Computed values

Crystal; Symmetry; Functional; Result
Cs1 F3 Tl2; P3_1, No. 144; r2SCAN; "cell volume 442.1 Å³; number of atoms in the cell 18"
Co1 N2 Sc1; R-3m, No. 166; r2SCAN; "cell volume (hexagonal axes) 110.5 Å³; number of formula units Z 3; volume per atom 9.210 Å³"